Calculated properties

We ran r2SCAN meta-GGA on monoclinic NdEr3S6 (P21/m, no. 11) and found that its static dielectric constant is 15.5. When CaIn2O4 (Cmcm) is calculated with r2SCAN meta-GGA, the static dielectric constant is 18.0. When orthorhombic calcium chloride (Pnnm, no. 58) is calculated with r²SCAN and r²SCAN+rVV10, the static dielectric constant is 6.5. When it is measured, the static permittivity is 10.5 (deformed rutile). When Cd2TeSe (P3m1) is calculated with r²SCAN and r²SCAN+rVV10, the static dielectric constant is 10.2. When orthorhombic strontium peroxide (SrO2) (Cmcm, no. 63) (+0.75% uniaxial strain along [001]) is calculated with r2SCAN meta-GGA, the static dielectric constant is 6.6. When HgCd2Se3 (Cc) is calculated with r²SCAN and r²SCAN+rVV10, the static dielectric constant is 13.9. When antifluorite lithium telluride is calculated with r2SCAN meta-GGA, the static dielectric constant is 8.1. When hexagonal tungsten diselenide (WSe2) (P63/mmc, no. 194) is calculated with HSE06+D3, the static dielectric constant is 12.4. Experiment gives it a static permittivity of 16 (in the basal plane). We ran HSEsol on tetragonal copper aluminum ditelluride (CuAlTe2) (I-42d, no. 122) and found that its static dielectric constant is 9.3. We ran DFT-LDA on cubic aluminum niobate (AlNbO4) (F-43m, no. 216) and found that its static dielectric constant is 3.8. Experiment gives AlNbO4 (C2/m) a static permittivity of 12 (ceramic, microwave frequency). We ran AM05 on tetragonal NaLiAg2HfS4 (P-42m, no. 111) and found that its static dielectric constant is 7.0. When NaN3 (C2/m) is calculated with r2SCAN meta-GGA, the static dielectric constant is 4.6. When NaN3 (R-3m) is measured, the static permittivity is 6.4. When rhombohedral LAO (R-3c, no. 167) (-1.5% biaxial strain in the (0001) plane) is calculated with r2SCAN meta-GGA, the static dielectric constant is 25.9. Experiment gives unstrained LaAlO3 (rhombohedral perovskite, R-3c) a static permittivity of 23 (298 K). We ran r2SCAN meta-GGA on zinc-blende gallium nitride (F-43m, no. 216) and found that its static dielectric constant is 10.0. In the lab, GaN (F-43m) shows a static permittivity of 9.3 (zincblende). When kagome-staircase manganese orthovanadate is calculated with r²SCAN+U and HSE06, the static dielectric constant is 12.0. When rhombohedral Na2PbCdCl6 (R3, no. 146) (+1.5% uniaxial strain along [1-100]) is calculated with r2SCAN meta-GGA, the static dielectric constant is 10.1. We ran r²SCAN and HSE06 on rhombohedral Cr3RhS6 (R-3, no. 148) and found that its static dielectric constant is 15.3. We ran r2SCAN meta-GGA on rhombohedral Sr2Hf7O16 (R-3, no. 148) and found that its static dielectric constant is 17.9. We ran r2SCAN meta-GGA on Ca3SiO (Imma) and found that its static dielectric constant is 32.4. When monoclinic Mg2(BO3)(OH) (P21, no. 4) is calculated with r²SCAN+rVV10, the static dielectric constant is 4.5. We ran r2SCAN meta-GGA on tetragonal silver(I,III) oxide (AgO) (I41/a, no. 88) and found that its static dielectric constant is 21.7.